CsO7ScV2 (C2) by DFT (r2SCAN) => unit-cell volume 412.3 Å³, number of formula units Z 2
Ru5YZr4 (P4/mmm) by DFT (r2SCAN) => unit-cell volume 178.0 Å³, number of atoms in the cell 10, volume per atom 17.80 Å³
GeSSe (C2/m) by r2SCAN+D3(BJ) => unit-cell volume (12 atoms) 257.1 Å³, volume per atom 21.43 Å³
Au2Ag3 (R-3m) by PET-MAD-S 1.6 (machine-learned potential) => unit-cell volume (hexagonal axes) 263.2 Å³, number of formula units Z 3
SmRhTe (F-43m) by DFT-PBE => unit-cell volume 289.2 Å³, number of atoms in the cell 12, volume per atom 24.10 Å³
Ba2O4Ti (I4/mmm) by MACE-MPA-0 (machine-learned potential) => unit-cell volume 220.5 Å³, number of atoms in the cell 14, volume per atom 15.75 Å³
As3InO9 (P21/c) by HSEsol => unit-cell volume (Z = 4) 854.4 Å³
Mg5Ni (P4/mmm) by r2SCAN+rVV10 => unit-cell volume (6 atoms) 115.5 Å³
Al2Ge2MgSe6 (I-42m) by r2SCAN+rVV10 => unit-cell volume 1239 Å³, number of atoms in the cell 44
ILaPt (P213) by DFT (r2SCAN) => unit-cell volume (12 atoms) 384.6 Å³
Al3Mo2Sr3 (Pm) by DFT (r2SCAN) => unit-cell volume 1933 Å³, number of atoms in the cell 64
Ag3O4PdY (C2/m) by DFT (r2SCAN) => unit-cell volume 664.6 Å³, number of formula units Z 4